Computed values

Ho3Os4Si13 (Pm-3n) / DFT-r2SCAN / reflectance (450 nm): 46 % / reflectance (550 nm): 47 % / reflectance (633 nm): 48 % / reflectance (650 nm): 48 %
TaPd (Pm-3m) / RPA@r2SCAN / formation energy: -0.02 eV/atom
BaYCo4O7 (Cmc2_1) / r2SCAN+U / computed least direct gap: 1.10 eV
Ca2MgAu3Ge4 (P-4m2) / DFT-r2SCAN / nearest neighbours (Au–Ge): 2.49 Å / nearest neighbours (Mg–Ge): 2.68 Å / nearest neighbours (Ca–Ge): 3.23 Å
SrYIr4 (F-43m) / DFT-r2SCAN / reflectance (450 nm): 65 % / reflectance (550 nm): 72 % / reflectance (633 nm): 71 % / reflectance (650 nm): 71 %
Sr3YPt8 (Cm) / DFT-HSE06 / density of states within about 0.4 eV of the Fermi level: 0.513 states/eV per atom
WPd2Pt3 (P2/m) / DFT-r2SCAN / permittivity at 633 nm (ε1): -7.8 / permittivity at 633 nm (ε2): 33
ScCo4Ru (F-43m) / DFT-r2SCAN / formation energy: -0.14 eV/atom
MgNH (P6/m), silicon on the nitrogen site (Si_N) / DFT-HSE06 (remark: further charges may be stable) / transition level above valence band (+3/+1): 1.76 eV / transition level below conduction band (+3/+1): 1.75 eV / transition level above valence band (+1/0): 2.00 eV / transition level below conduction band (+1/0): 1.51 eV / transition level above valence band (0/-1): 2.80 eV / transition level below conduction band (0/-1): 0.71 eV
HfTiAl2 (P4/mmm) / DFT-r2SCAN / magnetic moment: 0.00 μB/atom
Cu8Sb (I4/mmm) / DFT-r2SCAN / reflectance (450 nm): 56 % / reflectance (550 nm): 62 % / reflectance (633 nm): 74 % / reflectance (650 nm): 76 %
C4H16B5NO11 (P1), (001) plane strained biaxially by +1.5% / HSE12 (remark: doubtful) / hole mass (harmonic mean over directions): 7.601 m_e
Ba3Au2In7 (R-3m) / DFT-r2SCAN / width of hyperbolic range: 0.00 eV / mean interband ε2 from 800 to 2500 nm: 42
KAuTe (Pmma) / r2SCAN+rVV10 / bulk modulus: 21 GPa
Ba(SeH)F (Amm2) / DFT-r2SCAN / formation energy: -2.17 eV/atom
paramelaconite (Cu4O3), 300 K / DFT-r2SCAN / lattice thermal conductivity (a): 16 W/(m K) / lattice thermal conductivity (b): 16 W/(m K) / lattice thermal conductivity (c): 13 W/(m K)
NaY3C2 (P6_3/mmc) / DFT-r2SCAN / bulk modulus: 39 GPa
C5H4O4 (Cmcm) / r2SCAN+rVV10 and r2SCAN / electron Frohlich coupling: 4.35 / electron polaron binding: 148 meV / electron polaron mass: 10 m_e / hole Frohlich coupling: 4.31 / hole polaron binding: 140 meV / hole polaron mass: 11 m_e
Fm-3m Co2MnGe(100) on P-4m2 AlGaAs2(001) [zincblende (100)], fit 3 / r2SCAN+rVV10 (remark: this method failed a lab check: work of separation) / work of separation: 2.25 J/m²
VCr2Pd8 (C2/m) / DFT-r2SCAN / plasma frequency: 2.52 eV / rms Fermi velocity: 2.06 ×10⁵ m/s / resistivity times mean free path: 17.9 ×10⁻¹⁶ Ω m² / lowest plasma frequency: 2.25 eV / highest plasma frequency: 2.73 eV / resistivity times mean free path along best axis: 15.6 ×10⁻¹⁶ Ω m²
SrPtPb (P213) / DFT-r2SCAN / formation energy: -0.71 eV/atom
Y3InO6 (R-3), oxygen vacancy (V_O), 18f (0.03, 0.21, 0.4) / DD-RSH-CAM (remark: further charges may be stable) / transition level above valence band (+2/+1): 3.85 eV / transition level below conduction band (+2/+1): 2.72 eV / transition level above valence band (+1/0): 4.15 eV / transition level below conduction band (+1/0): 2.43 eV
witherite (BaCO3) (Pnma) / DFT-PBEsol / formation energy: -2.36 eV/atom [measured: formation enthalpy -1219 kJ/mol (witherite, 298 K)]
Ca4YO(BO3)3 (Cm) / DFT-r2SCAN / energy above hull: 2 meV/atom / cohesive energy: 6.54 eV/atom / density: 3.29 g/cm³ [measured: density 3.269 g/cm³]